First-principles data

## olivine-type Ca$_{2}$SiS$_{4}$, free holes
HSE06 + spin-orbit coupling results
Seebeck coefficient α for a doping density of 1e+18/cm³ at 300 K: 607 μV/K
Seebeck coefficient α for a doping density of 1e+19/cm³ at 300 K: 409 μV/K
Seebeck coefficient α for a doping density of 1e+20/cm³ at 300 K: 212 μV/K
Seebeck coefficient α for a doping density of 1e+21/cm³ at 300 K: 49 μV/K

## α-TeO$_{2}$, CB electrons
HSE06 + spin-orbit coupling results
Seebeck coefficient α for a doping density of 1e+18/cm³ at 300 K: -650 μV/K
Seebeck coefficient α for a doping density of 1e+19/cm³ at 300 K: -452 μV/K
Seebeck coefficient α for a doping density of 1e+20/cm³ at 300 K: -257 μV/K
Seebeck coefficient α for a doping density of 1e+21/cm³ at 300 K: -92 μV/K

## In$_{2}$TeSe$_{2}$ in I4$_{1}$md, free holes
r2SCAN + spin-orbit coupling results
Seebeck coefficient α for a doping density of 1e+18/cm³ at 300 K: 445 μV/K
Seebeck coefficient α for a doping density of 1e+19/cm³ at 300 K: 255 μV/K
Seebeck coefficient α for a doping density of 1e+20/cm³ at 300 K: 113 μV/K
Seebeck coefficient α for a doping density of 1e+21/cm³ at 300 K: 68 μV/K

## LuB2C2 in P4/mbm, electrons
HSE06 + spin-orbit coupling results
Seebeck coefficient α for a doping density of 1e+18/cm³ at 300 K: -4 μV/K
Seebeck coefficient α for a doping density of 1e+19/cm³ at 300 K: -4 μV/K
Seebeck coefficient α for a doping density of 1e+20/cm³ at 300 K: -4 μV/K
Seebeck coefficient α for a doping density of 1e+21/cm³ at 300 K: -4 μV/K

## Sr$_{3}$P$_{4}$ in Fdd2, free holes
HSE06 + spin-orbit coupling results
Seebeck coefficient α for a doping density of 1e+18/cm³ at 300 K: 675 μV/K
Seebeck coefficient α for a doping density of 1e+19/cm³ at 300 K: 477 μV/K
Seebeck coefficient α for a doping density of 1e+20/cm³ at 300 K: 283 μV/K
Seebeck coefficient α for a doping density of 1e+21/cm³ at 300 K: 100 μV/K

## Ca$_{3}$MgO$_{4}$ in Pmmm, CB electrons
HSE06 + spin-orbit coupling results
Seebeck coefficient α for a doping density of 1e+18/cm³ at 300 K: -454 μV/K
Seebeck coefficient α for a doping density of 1e+19/cm³ at 300 K: -263 μV/K
Seebeck coefficient α for a doping density of 1e+20/cm³ at 300 K: -121 μV/K
Seebeck coefficient α for a doping density of 1e+21/cm³ at 300 K: -44 μV/K

## gamma-MnP$_{4}$, free holes
r2SCAN + spin-orbit coupling results
remark: The undoped crystal's own electrons and holes change the coefficient by 10 μV/K or more up to 10¹⁸ per cm³ at 600 K and up to 10¹⁹ at 900 K, and the second set's often at heavier doping and lower temperature too. Those values hang on the gap, and on giving electrons and holes the same relaxation time. r2SCAN usually makes a gap too narrow. HSE06 gives these bands a gap of 1.70 eV
Seebeck coefficient α for a doping density of 1e+18/cm³ at 300 K: 558 μV/K
Seebeck coefficient α for a doping density of 1e+19/cm³ at 300 K: 360 μV/K
Seebeck coefficient α for a doping density of 1e+20/cm³ at 300 K: 174 μV/K
Seebeck coefficient α for a doping density of 1e+21/cm³ at 300 K: 63 μV/K

## BaAlNbO$_{5}$ in C2/c, free holes
r2SCAN + spin-orbit coupling results
Seebeck coefficient α for a doping density of 1e+18/cm³ at 300 K: 707 μV/K
Seebeck coefficient α for a doping density of 1e+19/cm³ at 300 K: 510 μV/K
Seebeck coefficient α for a doping density of 1e+20/cm³ at 300 K: 315 μV/K
Seebeck coefficient α for a doping density of 1e+21/cm³ at 300 K: 140 μV/K

## ferroelectric CsH$_{2}$PO$_{4}$, free holes
HSE06 + spin-orbit coupling results
remark: The holes are so heavy that they may hop rather than move in bands, which the calculation assumes
Seebeck coefficient α for a doping density of 1e+18/cm³ at 300 K: 755 μV/K
Seebeck coefficient α for a doping density of 1e+19/cm³ at 300 K: 556 μV/K
Seebeck coefficient α for a doping density of 1e+20/cm³ at 300 K: 358 μV/K
Seebeck coefficient α for a doping density of 1e+21/cm³ at 300 K: 163 μV/K

## CsAu$_{3}$S$_{2}$ in P$\bar{3}$m1, free holes
HSE06 + spin-orbit coupling results
Seebeck coefficient α for a doping density of 1e+18/cm³ at 300 K: 474 μV/K
Seebeck coefficient α for a doping density of 1e+19/cm³ at 300 K: 284 μV/K
Seebeck coefficient α for a doping density of 1e+20/cm³ at 300 K: 119 μV/K
Seebeck coefficient α for a doping density of 1e+21/cm³ at 300 K: 34 μV/K

## ZnTiF6 in R-3, electrons
r2SCAN + spin-orbit coupling results
remark: The electrons are so heavy that they may hop rather than move in bands, which the calculation assumes
Seebeck coefficient α for a doping density of 1e+18/cm³ at 300 K: -862 μV/K
Seebeck coefficient α for a doping density of 1e+19/cm³ at 300 K: -663 μV/K
Seebeck coefficient α for a doping density of 1e+20/cm³ at 300 K: -465 μV/K
Seebeck coefficient α for a doping density of 1e+21/cm³ at 300 K: -266 μV/K

## BaNb4O11 in P6322, electrons
HSE06 + spin-orbit coupling results
Seebeck coefficient α for a doping density of 1e+18/cm³ at 300 K: -635 μV/K
Seebeck coefficient α for a doping density of 1e+19/cm³ at 300 K: -438 μV/K
Seebeck coefficient α for a doping density of 1e+20/cm³ at 300 K: -253 μV/K
Seebeck coefficient α for a doping density of 1e+21/cm³ at 300 K: -117 μV/K

## CaZn$_{3}$O$_{4}$ in Amm2, free holes
HSE06 + spin-orbit coupling results
Seebeck coefficient α for a doping density of 1e+18/cm³ at 300 K: 663 μV/K
Seebeck coefficient α for a doping density of 1e+19/cm³ at 300 K: 466 μV/K
Seebeck coefficient α for a doping density of 1e+20/cm³ at 300 K: 274 μV/K
Seebeck coefficient α for a doping density of 1e+21/cm³ at 300 K: 118 μV/K

## B8O in Cm, electrons
r2SCAN + spin-orbit coupling results
Seebeck coefficient α for a doping density of 1e+18/cm³ at 300 K: -582 μV/K
Seebeck coefficient α for a doping density of 1e+19/cm³ at 300 K: -385 μV/K
Seebeck coefficient α for a doping density of 1e+20/cm³ at 300 K: -200 μV/K
Seebeck coefficient α for a doping density of 1e+21/cm³ at 300 K: -70 μV/K

## BaLa$_{2}$Ti$_{3}$O$_{10}$ in Cmcm, CB electrons
HSE06 + spin-orbit coupling results
Seebeck coefficient α for a doping density of 1e+18/cm³ at 300 K: -474 μV/K
Seebeck coefficient α for a doping density of 1e+19/cm³ at 300 K: -276 μV/K
Seebeck coefficient α for a doping density of 1e+20/cm³ at 300 K: -88 μV/K

## NaTi2(PO4)3 in R-3c, electrons
HSE06 + spin-orbit coupling results
remark: The electrons are so heavy that they may hop rather than move in bands, which the calculation assumes
Seebeck coefficient α for a doping density of 1e+18/cm³ at 300 K: -737 μV/K
Seebeck coefficient α for a doping density of 1e+19/cm³ at 300 K: -538 μV/K
Seebeck coefficient α for a doping density of 1e+20/cm³ at 300 K: -340 μV/K
Seebeck coefficient α for a doping density of 1e+21/cm³ at 300 K: -145 μV/K

## K$_{2}$(OH)Br in P2$_{1}$/m, CB electrons
r2SCAN + spin-orbit coupling results
Seebeck coefficient α for a doping density of 1e+18/cm³ at 300 K: -385 μV/K
Seebeck coefficient α for a doping density of 1e+19/cm³ at 300 K: -196 μV/K
Seebeck coefficient α for a doping density of 1e+20/cm³ at 300 K: -60 μV/K

## BaAl$_{2}$Si$_{2}$ in Pnma, free holes
r2SCAN + spin-orbit coupling results
remark: The undoped crystal's own electrons and holes change the coefficient by 10 μV/K or more up to 10²⁰ per cm³ at 300 K, up to 10²⁰ at 600 K and up to 10²¹ at 900 K, and the second set's often at heavier doping and lower temperature too. Those values, of which some even have their sign reversed, hang on the overlap, and on giving electrons and holes the same relaxation time. r2SCAN can close a real gap. HSE06 gives these bands no gap
Seebeck coefficient α for a doping density of 1e+18/cm³ at 300 K: 4 μV/K
Seebeck coefficient α for a doping density of 1e+19/cm³ at 300 K: 5 μV/K
Seebeck coefficient α for a doping density of 1e+20/cm³ at 300 K: 8 μV/K
Seebeck coefficient α for a doping density of 1e+21/cm³ at 300 K: 27 μV/K

## Cu$_{2}$ZnSnSe$_{2}$S$_{2}$ in Fmm2, CB electrons
r2SCAN + spin-orbit coupling results
remark: The undoped crystal's own electrons and holes change the coefficient by 10 μV/K or more up to 10¹⁹ per cm³ at 600 K and up to 10¹⁹ at 900 K, and the second set's often at heavier doping and lower temperature too. Those values hang on the gap, and on giving electrons and holes the same relaxation time. r2SCAN usually makes a gap too narrow. HSE06 gives these bands a gap of 0.82 eV
Seebeck coefficient α for a doping density of 1e+18/cm³ at 300 K: -171 μV/K
Seebeck coefficient α for a doping density of 1e+19/cm³ at 300 K: -69 μV/K
Seebeck coefficient α for a doping density of 1e+20/cm³ at 300 K: -60 μV/K

## Ba2Ca2As2O in I4/mmm, holes
r2SCAN + spin-orbit coupling results
remark: The undoped crystal's own electrons and holes change the coefficient by 10 μV/K or more up to 10¹⁸ per cm³ at 900 K, and the second set's often at heavier doping and lower temperature too. Those values hang on the gap, and on giving electrons and holes the same relaxation time. r2SCAN usually makes a gap too narrow. HSE06 gives these bands a gap of 0.97 eV
Seebeck coefficient α for a doping density of 1e+18/cm³ at 300 K: 379 μV/K
Seebeck coefficient α for a doping density of 1e+19/cm³ at 300 K: 193 μV/K
Seebeck coefficient α for a doping density of 1e+20/cm³ at 300 K: 69 μV/K
Seebeck coefficient α for a doping density of 1e+21/cm³ at 300 K: 20 μV/K

## Ag2HgSnSe4 in Pmn21, electrons
HSE06 + spin-orbit coupling results
Seebeck coefficient α for a doping density of 1e+18/cm³ at 300 K: -154 μV/K
Seebeck coefficient α for a doping density of 1e+19/cm³ at 300 K: -58 μV/K

## PrOI in P4/nmm, CB electrons
hybrid DFT (HSE06) results
Seebeck coefficient α for a doping density of 1e+18/cm³ at 300 K: -680 μV/K
Seebeck coefficient α for a doping density of 1e+19/cm³ at 300 K: -482 μV/K
Seebeck coefficient α for a doping density of 1e+20/cm³ at 300 K: -287 μV/K
Seebeck coefficient α for a doping density of 1e+21/cm³ at 300 K: -105 μV/K

## Ba2La(CO3)3F in P21/m, electrons
r2SCAN + spin-orbit coupling results
remark: The electrons are so heavy that they may hop rather than move in bands, which the calculation assumes
Seebeck coefficient α for a doping density of 1e+18/cm³ at 300 K: -857 μV/K
Seebeck coefficient α for a doping density of 1e+19/cm³ at 300 K: -658 μV/K
Seebeck coefficient α for a doping density of 1e+20/cm³ at 300 K: -460 μV/K
Seebeck coefficient α for a doping density of 1e+21/cm³ at 300 K: -262 μV/K

## pyrite-type FeSe$_{2}$, free holes
HSE06 + spin-orbit coupling results
Seebeck coefficient α for a doping density of 1e+18/cm³ at 300 K: 678 μV/K
Seebeck coefficient α for a doping density of 1e+19/cm³ at 300 K: 480 μV/K
Seebeck coefficient α for a doping density of 1e+20/cm³ at 300 K: 287 μV/K
Seebeck coefficient α for a doping density of 1e+21/cm³ at 300 K: 114 μV/K

## LiSr$_{3}$SbO$_{6}$ in R$\bar{3}$c, CB electrons
r2SCAN + spin-orbit coupling results
Seebeck coefficient α for a doping density of 1e+18/cm³ at 300 K: -384 μV/K
Seebeck coefficient α for a doping density of 1e+19/cm³ at 300 K: -195 μV/K
Seebeck coefficient α for a doping density of 1e+20/cm³ at 300 K: -60 μV/K

## Na3PaF8 in I4/mmm, electrons
r2SCAN + spin-orbit coupling results
remark: The electrons are so heavy that they may hop rather than move in bands, which the calculation assumes
Seebeck coefficient α for a doping density of 1e+18/cm³ at 300 K: -839 μV/K
Seebeck coefficient α for a doping density of 1e+19/cm³ at 300 K: -640 μV/K
Seebeck coefficient α for a doping density of 1e+20/cm³ at 300 K: -442 μV/K
Seebeck coefficient α for a doping density of 1e+21/cm³ at 300 K: -240 μV/K

## chalcopyrite ZnGeAs2 in I-42d, holes
r2SCAN + spin-orbit coupling results
remark: The undoped crystal's own electrons and holes change the coefficient by 10 μV/K or more up to 10¹⁹ per cm³ at 900 K, and the second set's often at heavier doping and lower temperature too. Those values hang on the gap, and on giving electrons and holes the same relaxation time. r2SCAN usually makes a gap too narrow. HSE06 gives these bands a gap of 0.96 eV
Seebeck coefficient α for a doping density of 1e+18/cm³ at 300 K: 391 μV/K
Seebeck coefficient α for a doping density of 1e+19/cm³ at 300 K: 220 μV/K
Seebeck coefficient α for a doping density of 1e+20/cm³ at 300 K: 97 μV/K
Seebeck coefficient α for a doping density of 1e+21/cm³ at 300 K: 38 μV/K

## Zn$_{5}$Se$_{4}$S in R3m, CB electrons
HSE06 + spin-orbit coupling results
Seebeck coefficient α for a doping density of 1e+18/cm³ at 300 K: -254 μV/K
Seebeck coefficient α for a doping density of 1e+19/cm³ at 300 K: -93 μV/K
Seebeck coefficient α for a doping density of 1e+20/cm³ at 300 K: -24 μV/K

## IrP$_{3}$O$_{9}$ in P$\bar{1}$, CB electrons
r2SCAN + spin-orbit coupling results
Seebeck coefficient α for a doping density of 1e+18/cm³ at 300 K: -636 μV/K
Seebeck coefficient α for a doping density of 1e+19/cm³ at 300 K: -439 μV/K
Seebeck coefficient α for a doping density of 1e+20/cm³ at 300 K: -251 μV/K
Seebeck coefficient α for a doping density of 1e+21/cm³ at 300 K: -96 μV/K

## La$_{2}$MgO$_{4}$ in I4/mmm, CB electrons
r2SCAN + spin-orbit coupling results
Seebeck coefficient α for a doping density of 1e+18/cm³ at 300 K: -422 μV/K
Seebeck coefficient α for a doping density of 1e+19/cm³ at 300 K: -230 μV/K
Seebeck coefficient α for a doping density of 1e+20/cm³ at 300 K: -78 μV/K

## cubic perovskite CsMgF$_{3}$, CB electrons
r2SCAN + spin-orbit coupling results
Seebeck coefficient α for a doping density of 1e+18/cm³ at 300 K: -390 μV/K
Seebeck coefficient α for a doping density of 1e+19/cm³ at 300 K: -201 μV/K
Seebeck coefficient α for a doping density of 1e+20/cm³ at 300 K: -62 μV/K

## Li$_{5}$TaO$_{5}$ in C2/m, CB electrons
r2SCAN + spin-orbit coupling results
Seebeck coefficient α for a doping density of 1e+18/cm³ at 300 K: -658 μV/K
Seebeck coefficient α for a doping density of 1e+19/cm³ at 300 K: -460 μV/K
Seebeck coefficient α for a doping density of 1e+20/cm³ at 300 K: -266 μV/K
Seebeck coefficient α for a doping density of 1e+21/cm³ at 300 K: -90 μV/K